First-principles data

crystal & symmetry & functional & DOS(E$_{F}$) [per eV per atom] \\
\hline
YScCuAg & P4mm & DFT (r2SCAN) & 0.61 \\
LaScB$_{12}$ & P4/mmm & DFT (r2SCAN) & 0.14 \\